Simulation summary

We ran r2SCAN on Mg2Ge3O8 (space group C2/m) (T = 300 K) and found that its phonon thermal conductivity is 19 W/m·K, its κ_lat without phonon-isotope scattering is 20 W/m·K, its κ_lat (grain size 100 nm) is 10 W/m·K, its thermal diffusivity of the lattice is 6.8 mm²/s, its heat capacity at constant volume (Cv) is 2.82 MJ/(m³ K) and its heat-capacity-weighted mean anharmonic linewidth relative to frequency (%) is 1.4.
We ran HSE06 on Be4SiO3N2 (space group I-4m2) and found that its magnetization M is 0.00 Bohr magnetons per atom.